DFT results

According to r2SCAN+rVV10, La6RhSe3S2 (C2/m) has a Se 4p orbital occupancy per atom of 4.5, an occupied Se 4p band center relative to the Fermi level of -4.20 eV, a S 3p orbital occupancy per atom of 4.5 and an occupied S 3p band center relative to the Fermi level of -4.61 eV.
At the r²SCAN level, NiRh4CuAl2 (P4/mmm) shows a Ni 3d orbital occupancy per atom of 8.6, an occupied Ni 3d band center relative to the Fermi level of -2.47 eV, a Rh 4d orbital occupancy per atom of 8.5, an occupied Rh 4d band center relative to the Fermi level of -2.64 eV, a Cu 3d orbital occupancy per atom of 9.7 and an occupied Cu 3d band center relative to the Fermi level of -2.38 eV.
According to r2SCAN+rVV10, C9H10ClFO2S (P-1) has a C 2p orbital occupancy per atom of 2.8, a centre of gravity of the occupied C 2p states with respect to the top of the valence band of -4.99 eV, a H 1s orbital occupancy per atom of 0.7, a centre of gravity of the occupied H 1s states with respect to the top of the valence band of -5.82 eV, an O 2p orbital occupancy per atom of 4.8 and a centre of gravity of the occupied O 2p states with respect to the top of the valence band of -3.17 eV.
According to r2SCAN+rVV10, Fr2TlCuBr6 (Fm-3m) has a Tl 6s orbital occupancy per atom of 1.4, an occupied Tl 6s band center relative to the Fermi level of -5.41 eV, a Tl 6p orbital occupancy per atom of 1.3, a Cu 3d orbital occupancy per atom of 9.6, an occupied Cu 3d band center relative to the Fermi level of -1.78 eV and a Br 4p orbital occupancy per atom of 5.5.
At the r²SCAN level, BiRh2O5 (Pnma) shows an O 2p orbital occupancy per atom of 4.9 and an occupied O 2p band center relative to the Fermi level of -4.43 eV.
At the r2SCAN+U level, KTlNiF6 (P-31c) shows a Ni 3d orbital occupancy per atom of 8.1, a centre of gravity of the occupied Ni 3d states with respect to the top of the valence band of -1.32 eV, a F 2p orbital occupancy per atom of 5.7 and a centre of gravity of the occupied F 2p states with respect to the top of the valence band of -2.44 eV.
According to r2SCAN+U, ilinskite (NaCu5O2(SeO3)2Cl3) has an O 2p orbital occupancy per atom of 5.0 and a centre of gravity of the occupied O 2p states with respect to the top of the valence band of -3.45 eV.
According to r²SCAN, LaAuIn (P-62m) has a La 5d orbital occupancy per atom of 2.2, an occupied La 5d band center relative to the Fermi level of -2.43 eV, a La 4f orbital occupancy per atom of 0.2, an occupied La 4f band center relative to the Fermi level of -1.88 eV, an Au 5d orbital occupancy per atom of 9.5 and an occupied Au 5d band center relative to the Fermi level of -5.08 eV.
According to r²SCAN, La6SnGe2 (Immm) has a Sn 5p orbital occupancy per atom of 2.9, an occupied Sn 5p band center relative to the Fermi level of -1.72 eV, a Ge 4s orbital occupancy per atom of 1.3, an occupied Ge 4s band center relative to the Fermi level of -8.11 eV, a Ge 4p orbital occupancy per atom of 2.8 and an occupied Ge 4p band center relative to the Fermi level of -2.07 eV.
At the r²SCAN level, Ti5MoFe4 (P4/mmm) shows a Ti 3d orbital occupancy per atom of 2.9, an occupied Ti 3d band center relative to the Fermi level of -2.20 eV, a Mo 4d orbital occupancy per atom of 5.5, an occupied Mo 4d band center relative to the Fermi level of -2.07 eV, a Fe 3d orbital occupancy per atom of 7.0 and an occupied Fe 3d band center relative to the Fermi level of -1.91 eV.
At the r2SCAN+U level, Tl2Mn3O8 (C2/m) shows a Tl 6s orbital occupancy per atom of 0.8, an occupied Tl 6s band center relative to the Fermi level of -6.67 eV, a Tl 6p orbital occupancy per atom of 0.7, an occupied Tl 6p band center relative to the Fermi level of -4.78 eV, a Mn 3d orbital occupancy per atom of 4.9 and an occupied Mn 3d band center relative to the Fermi level of -4.63 eV.
At the r²SCAN level, Ba6Si2Sb (Immm) shows a Sb 5p orbital occupancy per atom of 4.9 and an occupied Sb 5p band center relative to the Fermi level of -2.12 eV.
At the r2SCAN+rVV10 level, KCaRhCl6 (P-31c) shows a K 3p orbital occupancy per atom of 6.0, a centre of gravity of the occupied K 3p states with respect to the top of the valence band of -11.99 eV, a Rh 4d orbital occupancy per atom of 7.6, a centre of gravity of the occupied Rh 4d states with respect to the top of the valence band of -1.90 eV, a Cl 3p orbital occupancy per atom of 5.5 and a centre of gravity of the occupied Cl 3p states with respect to the top of the valence band of -2.34 eV.
According to r²SCAN, ErPtAs (P6_3/mmc) has an Er 5d orbital occupancy per atom of 2.1, an occupied Er 5d band center relative to the Fermi level of -3.35 eV, a Pt 5d orbital occupancy per atom of 8.9, an occupied Pt 5d band center relative to the Fermi level of -3.80 eV, an As 4s orbital occupancy per atom of 1.5 and an occupied As 4s band center relative to the Fermi level of -12.07 eV.
At the r²SCAN level, Y2Pd3AgSi4 (P-4m2) shows an Y 4d orbital occupancy per atom of 2.1, an occupied Y 4d band center relative to the Fermi level of -2.55 eV, a Pd 4d orbital occupancy per atom of 9.2, an occupied Pd 4d band center relative to the Fermi level of -4.35 eV, an Ag 4d orbital occupancy per atom of 9.7 and an occupied Ag 4d band center relative to the Fermi level of -5.76 eV.
According to r²SCAN, RaPd(SeO3)2 (C2/c) has a Pd 4d orbital occupancy per atom of 8.6, a centre of gravity of the occupied Pd 4d states with respect to the top of the valence band of -1.71 eV, a Se 4p orbital occupancy per atom of 2.1, a centre of gravity of the occupied Se 4p states with respect to the top of the valence band of -5.63 eV, an O 2p orbital occupancy per atom of 4.9 and a centre of gravity of the occupied O 2p states with respect to the top of the valence band of -3.63 eV.
According to r²SCAN, MnNi14Ge (P4/mmm) has a Ge 4p orbital occupancy per atom of 3.2 and an occupied Ge 4p band center relative to the Fermi level of -5.05 eV.
At the r²SCAN level, MoFeCo6 (P4/mmm) shows a Mo 4d orbital occupancy per atom of 5.4, an occupied Mo 4d band center relative to the Fermi level of -3.70 eV, a Fe 3d orbital occupancy per atom of 6.7, an occupied Fe 3d band center relative to the Fermi level of -3.24 eV, a Co 3d orbital occupancy per atom of 7.8 and an occupied Co 3d band center relative to the Fermi level of -2.49 eV.
According to r²SCAN, Nb6V3Ni3C2 (Imm2) has a Nb 4d orbital occupancy per atom of 4.2, an occupied Nb 4d band center relative to the Fermi level of -2.49 eV, a V 3d orbital occupancy per atom of 3.9, an occupied V 3d band center relative to the Fermi level of -1.77 eV, a Ni 3d orbital occupancy per atom of 8.7 and an occupied Ni 3d band center relative to the Fermi level of -2.44 eV.
According to r²SCAN, Na4Ga3Ge3O12Br (P-43n) has a Ga 4s orbital occupancy per atom of 0.5, a centre of gravity of the occupied Ga 4s states with respect to the top of the valence band of -5.45 eV, a Ga 4p orbital occupancy per atom of 0.8, a centre of gravity of the occupied Ga 4p states with respect to the top of the valence band of -2.89 eV, a Ge 4s orbital occupancy per atom of 0.5 and a centre of gravity of the occupied Ge 4s states with respect to the top of the valence band of -6.57 eV.
According to r²SCAN, WIrZn (P4/nmm) has a W 5d orbital occupancy per atom of 4.9, an occupied W 5d band center relative to the Fermi level of -2.83 eV, an Ir 5d orbital occupancy per atom of 8.1, an occupied Ir 5d band center relative to the Fermi level of -3.26 eV, a Zn 3d orbital occupancy per atom of 10 and an occupied Zn 3d band center relative to the Fermi level of -7.62 eV.
According to r2SCAN+U, Ni2PtF8 (C2/m) has a Ni 3d orbital occupancy per atom of 8.1, a centre of gravity of the occupied Ni 3d states with respect to the top of the valence band of -2.18 eV, a Pt 5d orbital occupancy per atom of 7.4, a centre of gravity of the occupied Pt 5d states with respect to the top of the valence band of -3.16 eV, a F 2p orbital occupancy per atom of 5.6 and a centre of gravity of the occupied F 2p states with respect to the top of the valence band of -3.48 eV.
At the r²SCAN level, MgSeO4 (Cmcm) shows a Se 4p orbital occupancy per atom of 1.4, a centre of gravity of the occupied Se 4p states with respect to the top of the valence band of -5.67 eV, an O 2p orbital occupancy per atom of 5.0 and a centre of gravity of the occupied O 2p states with respect to the top of the valence band of -2.51 eV.
At the r²SCAN level, Ru2InSi (P4/mmm) shows a Si 3p orbital occupancy per atom of 2.5 and an occupied Si 3p band center relative to the Fermi level of -4.50 eV.